{"formula": "Cu2RuO5", "sg": "C2/m", "xc": "DFT-r2SCAN", "unit cell volume (32 atoms) [Å³]": 421.8, "volume per atom [Å³]": 13.18}
{"formula": "molybdenum tetraboride", "sg": "R-3m", "xc": "DFT (LDA)", "cell volume V (hexagonal axes, Z = 3) [Å³]": 119.9}
{"formula": "Fe2NiAl4", "sg": "I4/mmm", "xc": "DFT-r2SCAN", "unit cell volume [Å³]": 189.3, "number of formula units Z": 2, "volume per atom [Å³]": 13.52}
{"formula": "rock-salt zirconium nitride", "sg": "Fm-3m", "xc": "DFT (LDA)", "volume of the conventional unit cell (Z = 4) [Å³]": 92.67}
{"formula": "Na4CrSeCl3", "sg": "P4/nmm", "xc": "DFT-r2SCAN", "unit-cell volume [Å³]": 391.9, "number of atoms in the cell": 18}
{"formula": "Bi2RuTiO6", "sg": "C2/m", "xc": "PET-OMat-S (machine-learned potential)", "cell volume V [Å³]": 257.1, "number of atoms in the cell": 20}
{"formula": "ZrSiC2", "sg": "P3m1", "xc": "DFT-PBEsol", "unit cell volume [Å³]": 210.7, "number of atoms in the cell": 16}
{"formula": "SnSiO4", "sg": "Cmmm", "xc": "rigid-ion Morse (force field)", "unit cell volume [Å³]": 121.0, "number of formula units Z": 2}
{"formula": "Ba2AgAuO4", "sg": "C2/m", "xc": "PET-OMAD-S (machine-learned potential)", "unit-cell volume (Z = 2) [Å³]": 281.5}
{"formula": "PtPd2In3", "sg": "P4/mmm", "xc": "DFT-r2SCAN", "conventional cell volume [Å³]": 105.1, "number of atoms in the cell": 6, "volume per atom [Å³]": 17.52}
{"formula": "SrSn2Sb2", "sg": "C2/m", "xc": "optB88-vdW", "unit cell volume [Å³]": 347.3, "number of atoms in the cell": 10, "volume per atom [Å³]": 34.73}
{"formula": "potassium hexabromostannate", "sg": "P4/mnc", "xc": "r2SCAN+rVV10", "unit cell volume (Z = 2) [Å³]": 571.7, "volume per atom [Å³]": 31.76}
{"formula": "SmBi3O6", "sg": "R3", "xc": "DFT-r2SCAN", "unit cell volume (hexagonal axes, Z = 3) [Å³]": 486.9}
{"formula": "Ge4TeSe3", "sg": "R3m", "xc": "MACE-MPA-0 (machine-learned potential)", "volume of the conventional unit cell (hexagonal axes) [Å³]": 601.1, "number of formula units Z": 3}
{"formula": "KAsF6", "sg": "R-3m", "xc": "PET-MAD-S 1.6 (machine-learned potential)", "conventional cell volume (hexagonal axes, 24 atoms) [Å³]": 334.5}
{"formula": "SrPb2Bi", "sg": "P4/mmm", "xc": "vdW-DF3-opt1", "conventional cell volume [Å³]": 123.2, "number of formula units Z": 1, "volume per atom [Å³]": 30.79}
{"formula": "Al6Se5S", "sg": "P3m1", "xc": "PET-OMat-S+D3(BJ) (machine-learned potential)", "unit cell volume [Å³]": 287.4, "number of atoms in the cell": 12}
{"formula": "MnNi3", "sg": "P63/mmc", "xc": "DFT-r2SCAN", "volume of the unit cell [Å³]": 90.08, "number of atoms in the cell": 8, "volume per atom [Å³]": 11.26}
{"formula": "Mg3ZnS3Se", "sg": "Pm", "xc": "DFT-r2SCAN", "unit cell volume [Å³]": 181.3, "number of formula units Z": 1, "volume per atom [Å³]": 22.67}
{"formula": "Ti4Ta4Se3S", "sg": "I4mm", "xc": "r2SCAN+D3(BJ)-ATM", "unit cell volume [Å³]": 433.7, "number of formula units Z": 2}
{"formula": "PbBeZnSe3", "sg": "P3m1", "xc": "DFT-PBEsol", "unit cell volume [Å³]": 145.8, "number of formula units Z": 1}
{"formula": "TiPd3Be2", "sg": "P4/mmm", "xc": "DFT-r2SCAN", "volume of the unit cell [Å³]": 75.06, "number of atoms in the cell": 6, "volume per atom [Å³]": 12.51}
{"formula": "chromium(II) fluoride", "sg": "P21/c", "xc": "DFT-PBE", "unit cell volume [Å³]": 82.67, "number of atoms in the cell": 6}
{"formula": "BeSnP2", "sg": "I-42d", "xc": "DFT-r2SCAN", "unit cell volume [Å³]": 317.9, "number of atoms in the cell": 16, "volume per atom [Å³]": 19.87}